{"formula": "Y2PdAg", "sg": "P4/mmm", "case": "(110)-plane biaxial strain: +2%, cell clamped out of plane", "xc": "r2SCAN meta-GGA", "remark": "without LO-TO splitting", "highest zone-center phonon [cm⁻¹]": 160}
{"formula": "Ti2Co3NiAl10", "sg": "Amm2", "xc": "r2SCAN-L", "calculated band gap [eV]": 0.0}